First-principles data

Pb4SeTe3 [Cmmm]; DFT-LDA; cell volume per atom: 31 Å³/atom